DFT results

Ca2MnTaO6 (P21/c) | r2SCAN+U shifted to the HSE06 gap | calculated absorption onset energy minus bandgap 0.57 eV | photon energy at which the direct absorption coefficient reaches 10 μm⁻¹ 4.15 eV | direct optical absorption coefficient α at λ = 589 nm 0.00 per μm | ideal solar cell efficiency η (thickness L = 0.5 μm, direct absorption) 8.9 %
Nb on AlSb(001) | r2SCAN with HSE06 band edges (remark: this method failed a lab check: a barrier's change between two contacts on one III–V crystal; this method failed a lab check: a barrier's change between two nitrides or other such compounds on Si or Ge) | Schottky barrier to the conduction band 1.01 eV | Schottky barrier to the valence band 0.561 eV
BaHfS3 (R-3c), (10-10) surface, 8.1 Å film | DFT (PBEsol) | surface energy per unit area 0.59 J m-2
RbAg2YCl6 (R3) | r2SCAN+rVV10 | hull distance 51 meV per atom | cohesive energy 3.73 eV per atom | density 3.68 g/cm³
α-NaFeO2-type KBiS2, hole transport | r2SCAN+SOC (remark: The undoped crystal's own electrons and holes change the coefficient by 10 μV/K or more up to 10¹⁸ per cm³ at 900 K, and the second set's often at heavier doping and lower temperature too. Those values hang on the gap, and on giving electrons and holes the same relaxation time. r2SCAN usually makes a gap too narrow. HSE06 gives these bands a gap of 1.54 eV) | Seebeck coefficient S at T = 300 K and doping concentration 1e+18 cm⁻³ 795 μV/K | Seebeck coefficient S at T = 300 K and doping concentration 1e+19 cm⁻³ 597 μV/K | Seebeck coefficient S at T = 300 K and doping concentration 1e+20 cm⁻³ 399 μV/K | Seebeck coefficient S at T = 300 K and doping concentration 1e+21 cm⁻³ 202 μV/K
orthorhombic Y5Ge6 (Cmmm), (010) slab | r2SCAN meta-GGA | surface energy per unit area 0.79 J m-2
Sr2Ni3PdSb4 (P-4m2) | r2SCAN meta-GGA | unscreened Drude plasma frequency ħω_p 4.02 eV | lowest principal unscreened plasma frequency 2.95 eV | lowest plasmon excitation energy 14.11 eV | quasi-static Q_LSPR (−ε_1/ε_2) at 633 nm 0.41 | total solar absorptance of an opaque surface 44 % | daylight transmission at 10 nm thickness 48 %
SrCuRuO6 (C2) | r2SCAN+U | V/N 13.4 Å^3/atom
tetragonal LaCuOTe (P4/nmm) | r2SCAN+SOC | intrinsic charge-carrier density (n_i, 600 K) 1.2e+14 per cm³ | intrinsic charge-carrier density (n_i, 900 K) 1.9e+16 per cm³
orthorhombic Ba2HgS3 (Pnma) | r2SCAN+rVV10 | V/N 27.9 Å^3/atom
Na2MnGeO4 (Pc), Sb substituting for Mn, 1 in 4 | HSE06 hybrid DFT | energy of substitution 4.46 eV
Si0.25Ge0.75/Si on Si0.875Ge0.125(001) | HSE06+SOC | conduction band offset of the second layer with respect to the first layer -0.349 eV | valence band offset of the first layer with respect to the second layer 0.728 eV | calculated band gap of the first layer 0.668 eV | calculated band gap of the second layer 1.05 eV